{"formula": "chalcopyrite AgAlS2", "sg": "I-42d", "case": "holes", "xc": "HSE06+SOC", "thermoelectric power (TEP) at 900 K with doping of 1e+18 per cubic centimetre [μV K⁻¹]": 821, "thermoelectric power (TEP) at 900 K with doping of 1e+19 per cubic centimetre [μV K⁻¹]": 623, "thermoelectric power (TEP) at 900 K with doping of 1e+20 per cubic centimetre [μV K⁻¹]": 424, "thermoelectric power (TEP) at 900 K with doping of 1e+21 per cubic centimetre [μV K⁻¹]": 223}
{"formula": "bismuth magnesium oxide Bi2MgO6", "sg": "P4_2/mnm", "case": "holes", "xc": "r2SCAN+SOC", "remark": "The undoped crystal's own electrons and holes change the coefficient by 10 μV/K or more up to 10¹⁹ per cm³ at 300 K, up to 10²⁰ at 600 K and up to 10²⁰ at 900 K, and the second set's often at heavier doping and lower temperature too. Those values, of which some even have their sign reversed, hang on the gap, and on giving electrons and holes the same relaxation time. r2SCAN usually makes a gap too narrow. HSE06 gives these bands a gap of 1.09 eV", "thermoelectric power (TEP) at 900 K with doping of 1e+18 per cubic centimetre [μV K⁻¹]": -122, "thermoelectric power (TEP) at 900 K with doping of 1e+19 per cubic centimetre [μV K⁻¹]": -108, "thermoelectric power (TEP) at 900 K with doping of 1e+20 per cubic centimetre [μV K⁻¹]": 116, "thermoelectric power (TEP) at 900 K with doping of 1e+21 per cubic centimetre [μV K⁻¹]": 142}
{"formula": "scheelite-type LaAsO4", "case": "holes", "xc": "r2SCAN+SOC", "remark": "The holes are so heavy that they may hop rather than move in bands, which the calculation assumes", "thermoelectric power (TEP) at 900 K with doping of 1e+18 per cubic centimetre [μV K⁻¹]": 914, "thermoelectric power (TEP) at 900 K with doping of 1e+19 per cubic centimetre [μV K⁻¹]": 715, "thermoelectric power (TEP) at 900 K with doping of 1e+20 per cubic centimetre [μV K⁻¹]": 517, "thermoelectric power (TEP) at 900 K with doping of 1e+21 per cubic centimetre [μV K⁻¹]": 318}
{"formula": "Ag1 In1 S1 Se1", "sg": "I2_12_12_1", "case": "holes", "xc": "HSE06+SOC", "thermoelectric power (TEP) at 900 K with doping of 1e+18 per cubic centimetre [μV K⁻¹]": 704, "thermoelectric power (TEP) at 900 K with doping of 1e+19 per cubic centimetre [μV K⁻¹]": 509, "thermoelectric power (TEP) at 900 K with doping of 1e+20 per cubic centimetre [μV K⁻¹]": 317, "thermoelectric power (TEP) at 900 K with doping of 1e+21 per cubic centimetre [μV K⁻¹]": 154}
{"formula": "scandium iodide ScI3", "sg": "R-3", "case": "holes", "xc": "r2SCAN+SOC", "thermoelectric power (TEP) at 900 K with doping of 1e+18 per cubic centimetre [μV K⁻¹]": 684, "thermoelectric power (TEP) at 900 K with doping of 1e+19 per cubic centimetre [μV K⁻¹]": 486, "thermoelectric power (TEP) at 900 K with doping of 1e+20 per cubic centimetre [μV K⁻¹]": 290, "thermoelectric power (TEP) at 900 K with doping of 1e+21 per cubic centimetre [μV K⁻¹]": 108}
{"formula": "beta′-Mg9Si5", "case": "holes", "xc": "r2SCAN+SOC", "remark": "The undoped crystal's own electrons and holes change the coefficient by 10 μV/K or more up to 10¹⁹ per cm³ at 300 K, up to 10¹⁹ at 600 K and up to 10²⁰ at 900 K, and the second set's often at heavier doping and lower temperature too. Those values, of which some even have their sign reversed, hang on the gap, and on giving electrons and holes the same relaxation time. r2SCAN usually makes a gap too narrow. HSE06 gives these bands a gap of 0.17 eV", "thermoelectric power (TEP) at 900 K with doping of 1e+18 per cubic centimetre [μV K⁻¹]": -21, "thermoelectric power (TEP) at 900 K with doping of 1e+20 per cubic centimetre [μV K⁻¹]": 142, "thermoelectric power (TEP) at 900 K with doping of 1e+21 per cubic centimetre [μV K⁻¹]": 103}
{"formula": "BaBiO(AsO4)", "sg": "P-1", "case": "holes", "xc": "r2SCAN+SOC", "thermoelectric power (TEP) at 900 K with doping of 1e+18 per cubic centimetre [μV K⁻¹]": 760, "thermoelectric power (TEP) at 900 K with doping of 1e+19 per cubic centimetre [μV K⁻¹]": 562, "thermoelectric power (TEP) at 900 K with doping of 1e+20 per cubic centimetre [μV K⁻¹]": 364, "thermoelectric power (TEP) at 900 K with doping of 1e+21 per cubic centimetre [μV K⁻¹]": 168}
{"formula": "ordered Hg0.5Cd0.5Te", "sg": "I-42d", "case": "electrons", "xc": "HSE06+SOC", "thermoelectric power (TEP) at 900 K with doping of 1e+18 per cubic centimetre [μV K⁻¹]": -236, "thermoelectric power (TEP) at 900 K with doping of 1e+19 per cubic centimetre [μV K⁻¹]": -123}
{"formula": "barium scandium oxide Ba3Sc2O6", "sg": "I4/mmm", "case": "electrons", "xc": "r2SCAN+SOC", "thermoelectric power (TEP) at 900 K with doping of 1e+18 per cubic centimetre [μV K⁻¹]": -637, "thermoelectric power (TEP) at 900 K with doping of 1e+19 per cubic centimetre [μV K⁻¹]": -439, "thermoelectric power (TEP) at 900 K with doping of 1e+20 per cubic centimetre [μV K⁻¹]": -241, "thermoelectric power (TEP) at 900 K with doping of 1e+21 per cubic centimetre [μV K⁻¹]": -61}
{"formula": "Zn2SnGeP4", "sg": "I-4", "case": "electrons", "xc": "HSE06+SOC", "thermoelectric power (TEP) at 900 K with doping of 1e+18 per cubic centimetre [μV K⁻¹]": -693, "thermoelectric power (TEP) at 900 K with doping of 1e+19 per cubic centimetre [μV K⁻¹]": -496, "thermoelectric power (TEP) at 900 K with doping of 1e+20 per cubic centimetre [μV K⁻¹]": -308, "thermoelectric power (TEP) at 900 K with doping of 1e+21 per cubic centimetre [μV K⁻¹]": -148}
{"formula": "Ge2 O7 Ta2", "sg": "Cmc2_1", "case": "holes", "xc": "HSE06+SOC", "thermoelectric power (TEP) at 900 K with doping of 1e+18 per cubic centimetre [μV K⁻¹]": 739, "thermoelectric power (TEP) at 900 K with doping of 1e+19 per cubic centimetre [μV K⁻¹]": 540, "thermoelectric power (TEP) at 900 K with doping of 1e+20 per cubic centimetre [μV K⁻¹]": 344, "thermoelectric power (TEP) at 900 K with doping of 1e+21 per cubic centimetre [μV K⁻¹]": 167}
{"formula": "Ge3 Se2 Te1", "sg": "P2_1/m", "case": "holes", "xc": "r2SCAN+SOC", "remark": "The undoped crystal's own electrons and holes change the coefficient by 10 μV/K or more up to 10¹⁸ per cm³ at 300 K, up to 10¹⁹ at 600 K and up to 10²⁰ at 900 K, and the second set's often at heavier doping and lower temperature too. Those values, of which some even have their sign reversed, hang on the gap, and on giving electrons and holes the same relaxation time. r2SCAN usually makes a gap too narrow. HSE06 gives these bands a gap of 0.42 eV", "thermoelectric power (TEP) at 900 K with doping of 1e+18 per cubic centimetre [μV K⁻¹]": -111, "thermoelectric power (TEP) at 900 K with doping of 1e+20 per cubic centimetre [μV K⁻¹]": 159, "thermoelectric power (TEP) at 900 K with doping of 1e+21 per cubic centimetre [μV K⁻¹]": 63}
{"formula": "Cs3Bi", "sg": "Fm-3m", "case": "electrons", "xc": "r2SCAN+SOC", "remark": "The undoped crystal's own electrons and holes change the coefficient by 10 μV/K or more up to 10¹⁸ per cm³ at 900 K, and the second set's often at heavier doping and lower temperature too. Those values hang on the gap, and on giving electrons and holes the same relaxation time. r2SCAN usually makes a gap too narrow. HSE06 gives these bands a gap of 0.54 eV", "thermoelectric power (TEP) at 900 K with doping of 1e+18 per cubic centimetre [μV K⁻¹]": -291, "thermoelectric power (TEP) at 900 K with doping of 1e+19 per cubic centimetre [μV K⁻¹]": -253, "thermoelectric power (TEP) at 900 K with doping of 1e+20 per cubic centimetre [μV K⁻¹]": -158}
{"formula": "Cs5Nb2S4Cl9", "sg": "Immm", "case": "electrons", "xc": "HSE06+SOC", "remark": "The electrons are so heavy that they may hop rather than move in bands, which the calculation assumes", "thermoelectric power (TEP) at 900 K with doping of 1e+18 per cubic centimetre [μV K⁻¹]": -736, "thermoelectric power (TEP) at 900 K with doping of 1e+19 per cubic centimetre [μV K⁻¹]": -538, "thermoelectric power (TEP) at 900 K with doping of 1e+20 per cubic centimetre [μV K⁻¹]": -338, "thermoelectric power (TEP) at 900 K with doping of 1e+21 per cubic centimetre [μV K⁻¹]": -125}
{"formula": "As1 Mg1 P1 Sn1", "sg": "Cc", "case": "electrons", "xc": "HSE06+SOC", "thermoelectric power (TEP) at 900 K with doping of 1e+18 per cubic centimetre [μV K⁻¹]": -436, "thermoelectric power (TEP) at 900 K with doping of 1e+19 per cubic centimetre [μV K⁻¹]": -259, "thermoelectric power (TEP) at 900 K with doping of 1e+20 per cubic centimetre [μV K⁻¹]": -182}
{"formula": "ZnO", "sg": "F-43m", "case": "holes", "xc": "r2SCAN+SOC", "remark": "The undoped crystal's own electrons and holes change the coefficient by 10 μV/K or more up to 10¹⁸ per cm³ at 900 K, and the second set's often at heavier doping and lower temperature too. Those values hang on the gap, and on giving electrons and holes the same relaxation time. r2SCAN usually makes a gap too narrow. HSE06 gives these bands a gap of 2.39 eV", "thermoelectric power (TEP) at 900 K with doping of 1e+18 per cubic centimetre [μV K⁻¹]": 740, "thermoelectric power (TEP) at 900 K with doping of 1e+19 per cubic centimetre [μV K⁻¹]": 616, "thermoelectric power (TEP) at 900 K with doping of 1e+20 per cubic centimetre [μV K⁻¹]": 419, "thermoelectric power (TEP) at 900 K with doping of 1e+21 per cubic centimetre [μV K⁻¹]": 228}
{"formula": "hashemite (BaCrO4)", "case": "electrons", "xc": "r2SCAN+SOC", "remark": "The electrons are so heavy that they may hop rather than move in bands, which the calculation assumes", "thermoelectric power (TEP) at 900 K with doping of 1e+18 per cubic centimetre [μV K⁻¹]": -880, "thermoelectric power (TEP) at 900 K with doping of 1e+19 per cubic centimetre [μV K⁻¹]": -682, "thermoelectric power (TEP) at 900 K with doping of 1e+20 per cubic centimetre [μV K⁻¹]": -483, "thermoelectric power (TEP) at 900 K with doping of 1e+21 per cubic centimetre [μV K⁻¹]": -284}
{"formula": "orthorhombic LuAlO3", "case": "holes", "xc": "r2SCAN+SOC", "remark": "The holes are so heavy that they may hop rather than move in bands, which the calculation assumes", "thermoelectric power (TEP) at 900 K with doping of 1e+18 per cubic centimetre [μV K⁻¹]": 909, "thermoelectric power (TEP) at 900 K with doping of 1e+19 per cubic centimetre [μV K⁻¹]": 710, "thermoelectric power (TEP) at 900 K with doping of 1e+20 per cubic centimetre [μV K⁻¹]": 512, "thermoelectric power (TEP) at 900 K with doping of 1e+21 per cubic centimetre [μV K⁻¹]": 314}
{"formula": "silver phosphide AgP15", "sg": "P-1", "case": "electrons", "xc": "HSE06+SOC", "thermoelectric power (TEP) at 900 K with doping of 1e+18 per cubic centimetre [μV K⁻¹]": -708, "thermoelectric power (TEP) at 900 K with doping of 1e+19 per cubic centimetre [μV K⁻¹]": -510, "thermoelectric power (TEP) at 900 K with doping of 1e+20 per cubic centimetre [μV K⁻¹]": -316, "thermoelectric power (TEP) at 900 K with doping of 1e+21 per cubic centimetre [μV K⁻¹]": -140}
{"formula": "ZnIn2Se4", "sg": "I-4", "case": "electrons", "xc": "HSE06+SOC", "thermoelectric power (TEP) at 900 K with doping of 1e+18 per cubic centimetre [μV K⁻¹]": -405, "thermoelectric power (TEP) at 900 K with doping of 1e+19 per cubic centimetre [μV K⁻¹]": -216, "thermoelectric power (TEP) at 900 K with doping of 1e+20 per cubic centimetre [μV K⁻¹]": -78}
{"formula": "calcium magnesium oxide Ca3MgO4", "sg": "Cmmm", "case": "electrons", "xc": "r2SCAN+SOC", "thermoelectric power (TEP) at 900 K with doping of 1e+18 per cubic centimetre [μV K⁻¹]": -657, "thermoelectric power (TEP) at 900 K with doping of 1e+19 per cubic centimetre [μV K⁻¹]": -460, "thermoelectric power (TEP) at 900 K with doping of 1e+20 per cubic centimetre [μV K⁻¹]": -270, "thermoelectric power (TEP) at 900 K with doping of 1e+21 per cubic centimetre [μV K⁻¹]": -117}
{"formula": "Ca2 O7 S2", "sg": "P-1", "case": "holes", "xc": "HSE06+SOC", "remark": "The holes are so heavy that they may hop rather than move in bands, which the calculation assumes", "thermoelectric power (TEP) at 900 K with doping of 1e+18 per cubic centimetre [μV K⁻¹]": 785, "thermoelectric power (TEP) at 900 K with doping of 1e+19 per cubic centimetre [μV K⁻¹]": 587, "thermoelectric power (TEP) at 900 K with doping of 1e+20 per cubic centimetre [μV K⁻¹]": 388, "thermoelectric power (TEP) at 900 K with doping of 1e+21 per cubic centimetre [μV K⁻¹]": 189}
{"formula": "F5 K2 Sb1", "sg": "Cmcm", "case": "electrons", "xc": "r2SCAN+SOC", "thermoelectric power (TEP) at 900 K with doping of 1e+18 per cubic centimetre [μV K⁻¹]": -750, "thermoelectric power (TEP) at 900 K with doping of 1e+19 per cubic centimetre [μV K⁻¹]": -552, "thermoelectric power (TEP) at 900 K with doping of 1e+20 per cubic centimetre [μV K⁻¹]": -356, "thermoelectric power (TEP) at 900 K with doping of 1e+21 per cubic centimetre [μV K⁻¹]": -181}
{"formula": "potassium mercury arsenide KHgAs", "sg": "P6_3/mmc", "case": "holes", "xc": "r2SCAN+SOC", "remark": "The undoped crystal's own electrons and holes change the coefficient by 10 μV/K or more up to 10²⁰ per cm³ at 300 K, up to 10²⁰ at 600 K and up to 10²⁰ at 900 K, and the second set's often at heavier doping and lower temperature too. Those values, of which some even have their sign reversed, hang on the gap, and on giving electrons and holes the same relaxation time. r2SCAN usually makes a gap too narrow", "thermoelectric power (TEP) at 900 K with doping of 1e+18 per cubic centimetre [μV K⁻¹]": -74, "thermoelectric power (TEP) at 900 K with doping of 1e+19 per cubic centimetre [μV K⁻¹]": -65, "thermoelectric power (TEP) at 900 K with doping of 1e+20 per cubic centimetre [μV K⁻¹]": 39, "thermoelectric power (TEP) at 900 K with doping of 1e+21 per cubic centimetre [μV K⁻¹]": 77}
{"formula": "V2WO8", "sg": "Cm", "case": "electrons", "xc": "HSE06+SOC", "thermoelectric power (TEP) at 900 K with doping of 1e+18 per cubic centimetre [μV K⁻¹]": -736, "thermoelectric power (TEP) at 900 K with doping of 1e+19 per cubic centimetre [μV K⁻¹]": -538, "thermoelectric power (TEP) at 900 K with doping of 1e+20 per cubic centimetre [μV K⁻¹]": -339, "thermoelectric power (TEP) at 900 K with doping of 1e+21 per cubic centimetre [μV K⁻¹]": -141}
{"formula": "Cu2InAlTe4", "sg": "I-4", "case": "electrons", "xc": "HSE06+SOC", "thermoelectric power (TEP) at 900 K with doping of 1e+18 per cubic centimetre [μV K⁻¹]": -591, "thermoelectric power (TEP) at 900 K with doping of 1e+19 per cubic centimetre [μV K⁻¹]": -395, "thermoelectric power (TEP) at 900 K with doping of 1e+20 per cubic centimetre [μV K⁻¹]": -216, "thermoelectric power (TEP) at 900 K with doping of 1e+21 per cubic centimetre [μV K⁻¹]": -87}
{"formula": "barium platinum germanide BaPtGe", "sg": "P2_13", "case": "electrons", "xc": "HSE06+SOC", "thermoelectric power (TEP) at 900 K with doping of 1e+18 per cubic centimetre [μV K⁻¹]": 17, "thermoelectric power (TEP) at 900 K with doping of 1e+19 per cubic centimetre [μV K⁻¹]": 17, "thermoelectric power (TEP) at 900 K with doping of 1e+20 per cubic centimetre [μV K⁻¹]": 16, "thermoelectric power (TEP) at 900 K with doping of 1e+21 per cubic centimetre [μV K⁻¹]": 11}
{"formula": "Ba(ClO4)2", "sg": "Fddd", "case": "holes", "xc": "HSE06+SOC", "remark": "The holes are so heavy that they may hop rather than move in bands, which the calculation assumes", "thermoelectric power (TEP) at 900 K with doping of 1e+18 per cubic centimetre [μV K⁻¹]": 870, "thermoelectric power (TEP) at 900 K with doping of 1e+19 per cubic centimetre [μV K⁻¹]": 672, "thermoelectric power (TEP) at 900 K with doping of 1e+20 per cubic centimetre [μV K⁻¹]": 473, "thermoelectric power (TEP) at 900 K with doping of 1e+21 per cubic centimetre [μV K⁻¹]": 274}
{"formula": "Ba1 O7 Si2 Zn2", "sg": "Cmcm", "case": "electrons", "xc": "r2SCAN+SOC", "thermoelectric power (TEP) at 900 K with doping of 1e+18 per cubic centimetre [μV K⁻¹]": -527, "thermoelectric power (TEP) at 900 K with doping of 1e+19 per cubic centimetre [μV K⁻¹]": -330, "thermoelectric power (TEP) at 900 K with doping of 1e+20 per cubic centimetre [μV K⁻¹]": -150}
{"formula": "α-CsHF2", "case": "electrons", "xc": "r2SCAN+SOC", "thermoelectric power (TEP) at 900 K with doping of 1e+18 per cubic centimetre [μV K⁻¹]": -554, "thermoelectric power (TEP) at 900 K with doping of 1e+19 per cubic centimetre [μV K⁻¹]": -358, "thermoelectric power (TEP) at 900 K with doping of 1e+20 per cubic centimetre [μV K⁻¹]": -172}
{"formula": "In3AlSb4", "sg": "I-42m", "case": "electrons", "xc": "r2SCAN+SOC", "remark": "The undoped crystal's own electrons and holes change the coefficient by 10 μV/K or more up to 10¹⁸ per cm³ at 900 K, and the second set's often at heavier doping and lower temperature too. Those values hang on the gap, and on giving electrons and holes the same relaxation time. r2SCAN usually makes a gap too narrow. HSE06 gives these bands a gap of 0.64 eV", "thermoelectric power (TEP) at 900 K with doping of 1e+18 per cubic centimetre [μV K⁻¹]": -259, "thermoelectric power (TEP) at 900 K with doping of 1e+19 per cubic centimetre [μV K⁻¹]": -228, "thermoelectric power (TEP) at 900 K with doping of 1e+20 per cubic centimetre [μV K⁻¹]": -169}
{"formula": "β-HfNBr", "sg": "R-3m", "case": "electrons", "xc": "r2SCAN+SOC", "thermoelectric power (TEP) at 900 K with doping of 1e+18 per cubic centimetre [μV K⁻¹]": -687, "thermoelectric power (TEP) at 900 K with doping of 1e+19 per cubic centimetre [μV K⁻¹]": -489, "thermoelectric power (TEP) at 900 K with doping of 1e+20 per cubic centimetre [μV K⁻¹]": -290, "thermoelectric power (TEP) at 900 K with doping of 1e+21 per cubic centimetre [μV K⁻¹]": -98}